## zircon LuVO4
r2SCAN meta-GGA results
cell volume V: 306.0 Å³
number of atoms in the cell: 24